{"formula": "Sc2BaTe4", "sg": "Pnma", "xc": "r²SCAN", "volume [Å³/atom]": 32}
{"formula": "R-3c LaCuO3(11-20) on Fd-3m Gd2Sn2O7(110)", "xc": "r2SCAN+rVV10 with HSE06 band edges", "remark": "this method failed a lab check: a barrier's change between two metals on one substrate; 4f levels left out", "electron barrier [eV]": 3.44, "hole barrier [eV]": 1.12}
{"formula": "ullmannite-type IrBiS", "case": "neutral Bi vacancy defect, Bi-rich regime", "xc": "r²SCAN", "remark": "ends as S on Bi's site beside a vacancy of S", "unrelaxed formation energy [eV]": 4.34}
{"formula": "Ta8CN7", "sg": "Fm-3m", "xc": "r²SCAN", "remark": "has imaginary modes; without LO-TO splitting", "highest zone-center phonon [cm-1]": 703}
{"formula": "YSc2In9", "sg": "P4/mmm", "xc": "r²SCAN", "plasma frequency [eV]": 5.71, "rms Fermi velocity [×10⁵ m/s]": 7.68, "resistivity times mean free path [×10⁻¹⁶ Ω m²]": 12.7, "lowest plasma frequency [eV]": 5.69, "highest plasma frequency [eV]": 5.76, "resistivity times mean free path along best axis [×10⁻¹⁶ Ω m²]": 12.7}
{"formula": "MgCd2OsO6", "sg": "P21/c", "xc": "r²SCAN", "energy above hull [meV/atom]": 0.0, "cohesive energy [eV/atom]": 4.46, "density [g/cm³]": 7.86, "formation energy with spin-orbit coupling [eV/atom]": -1.560}
{"formula": "TiSrN2", "sg": "P4/nmm", "case": "Ti vacancy defect", "xc": "HSE06", "transition level above valence band (-3/-4) [eV]": 1.95, "transition level below conduction band (-3/-4) [eV]": 0.00}
{"formula": "calcium triflate", "sg": "R-3", "xc": "r2SCAN+rVV10", "shear modulus [GPa]": 6, "Young's modulus [GPa]": 15}